DFT results

Crystal & Space group & System & Method & Remark & Result \\
\hline
KInBr3 & P-3 & - & r2SCAN+rVV10 & - & m$_{h}$* (ab plane) 2.2 m₀; effective hole mass along the crystallographic c axis 10 m₀ \\
Sn$_{2}$TiO$_{6}$ & P4$_{2}$/mnm & electron carriers & HSE06 + spin-orbit coupling & - & peak thermoelectric power factor per relaxation time at 600 K for a thermopower magnitude of 100 μV/K or more 15 ×10¹⁰ W/(m K² s) \\
Al$_{3}$Ga$_{2}$InSb$_{6}$ & P3m1 & - & HSEsol & - & calculated smallest direct gap 0.787 eV \\
Hf2CTe & R3m & - & r²SCAN & - & shear modulus G 108 GPa; Young's modulus E 262 GPa; ν 0.21; ρ 11.8 g/cc; bulk modulus 150 GPa; universal anisotropy factor A$_{U}$ 0.02 \\
Y$_{2}$OSe$_{2}$ & Pnma & - & r2SCAN shifted to the HSE06 gap & - & calculated excess of the optical onset over the energy gap 0.43 eV; lowest photon energy with direct absorption coefficient α$_{dir}$ ≥ 10 μm⁻¹ 3.41 eV; direct-transition absorption coefficient α(589 nm) 0.00 per μm; ideal PCE at 0.5 μm absorber thickness (direct transitions only) 3.3 % \\
TiMg$_{4}$N$_{4}$ & P$\bar{1}$ & - & r²SCAN & - & mean atomic volume 12 Å^3/atom \\
PdIrNb$_{6}$ & I4/mmm & - & GGA-PBEsol & - & lowest ω$_{opt}$(Γ) (< 0 if imaginary) 29.61 cm-1 \\
Sr2CaP4 & Fdd2 & - & HSE & - & calculated E$_{g}$ (direct) 1.63 eV; calculated band gap including spin-orbit coupling 1.49 eV \\
wurtzite ZnO & P6$_{3}$mc & complex of a S substitutional on O and a S substitutional on O & HSE & the host may rearrange around S_O(+2) & pair binding energy for S$_\text{O}^{0}$ + S$_\text{O}^{2+}$ -> (S$_\text{O}$-S$_\text{O}$)$^{2+}$ (energy released on pairing) 0.90 eV \\
GaAg$_{2}$Sr & Pnma & - & r²SCAN & - & real part of the dielectric function at 633 nm -5.1; imaginary dielectric function ε$_{2}$(633 nm) 22 \\
In$_{5}$Ru$_{2}$Y$_{4}$ & P2/m & - & r²SCAN & - & reflectance (λ = 450 nm) 46 %; reflectance (λ = 550 nm) 55 %; reflectance (λ = 633 nm) 61 %; reflectance (λ = 650 nm) 62 % \\
Mo$_{2}$C (101) (ζ-Fe2N type)/TiN (001) interface & - & - & r2SCAN+rVV10 & - & W$_{sep}$ 3.03 J/m^2; adhesion work (no more than twice the surface energy of the metal) 3.03 J/m^2; contact angle (CA) 45.7 °; interfacial distance 1.93 angstrom \\
Sr2PbF6 & Immm & - & HSE & - & calculated E$_{g}$ (direct) 6.76 eV; calculated band gap including spin-orbit coupling 5.86 eV; calculated smallest direct gap including spin–orbit coupling (SOC) 6.27 eV \\
AuSn$_{4}$ (010) [Ccce] deposited on AuBr (001) [P4$_{2}$/ncm] & - & - & r2SCAN+rVV10 with HSE06 band edges & this method failed a lab check: a barrier's change between two metals on one substrate & Φ$_{Bn}$ 1.16 eV; Φ$_{Bp}$ 1.34 eV \\
Mo$_{3}$WS$_{4}$Se$_{4}$ & P$\bar{6}$m2 & neutral Se antisite on the S site (site 2 of 2), 36-atom cell, chemical potentials of the pure elements & LDA & doubtful: it includes the strain energy of another functional's geometry & formation energy 0.7 eV \\
Cs2TeI6 & Fm-3m & interstitial I & r2SCAN+rVV10 with HSE06 band edges & - & number of unpaired spins in charge state +1 0.00; number of unpaired spins in charge state 0 1; number of unpaired spins in charge state -1 0.00 \\
Rb4UNp3S8 & R-3m & 237Np Mössbauer spectrum & r2SCAN+rVV10 & - & isomer shift (IS) at the Np site relative to NpAl$_{2}$ 23 mm/s \\
Nb$_{2}$PuBa$_{3}$O$_{9}$ & P$\bar{3}$m1 & - & r²SCAN & - & shortest Nb–O bond length 1.98 angstrom; shortest Pu–O bond length 2.28 angstrom; shortest Ba–O bond length 2.92 angstrom \\
SnSi$_{5}$ & I$\bar{4}$m2 & at the lattice parameters of GeSi$_{5}$ & GW (G0W0@HSE06) & - & calculated electronic band gap 0.8 eV \\
W3Mo2S7Se3 & Cm & sheet, 1 layer & vdW-DF3-opt2 & doubtful: it includes the strain energy of another functional's geometry & E$_{f}$ -0.8 eV atom⁻¹ \\
Bi$_{2}$Pb$_{3}$O$_{8}$ & C2/m & - & r²SCAN & - & mean Bader charge on lead atoms 1.84 e; mean Bader charge on bismuth atoms 1.96 e; mean Bader charge on oxygen atoms -1.18 e \\
CeLiPO & P4/nmm & - & r²SCAN & - & shortest Ce–O bond length 2.32 angstrom; shortest Li–P bond length 2.51 angstrom \\
YSr$_{5}$Te$_{6}$ & C2/m & - & r2SCAN+rVV10 & - & plasma frequency ω$_{p}$ 2.36 eV; rms Fermi velocity ⟨v_F²⟩^(1/2) 5.51 ×10⁵ m/s; ρ·λ 49.9 ×10⁻¹⁶ Ω m²; plasma frequency along the direction where it is lowest 2.24 eV; ω$_{p}$,max 2.58 eV; ρλ product along the best axis 41.9 ×10⁻¹⁶ Ω m² \\
ZnHg$_{2}$Pb$_{2}$Te$_{5}$ & I$\bar{4}$m2 & - & r²SCAN & - & harmonic average of the effective mass of holes over crystal directions 0.463 m₀ \\